First-principles data

Formula	Symmetry	Functional	Result
PtBr4	P2/c	r2SCAN+D4	cell volume V (10 atoms) 281.6 Å³
SbB3N4	C2/m	rev-vdW-DF2	cell volume V (Z = 4) 353.9 Å³
PdPt2	P6_3/mmc	DFT-r2SCAN	cell volume V 91.02 Å³; number of atoms in the cell 6
EuLiSF	P4/nmm	HSE12s	cell volume V 139.1 Å³; number of formula units Z 2